formula; functional; unit-cell volume (Z = 2) [Å³]; volume per atom [Å³]
tetragonal CaCl2; DFT (LDA); 158.0; 26.34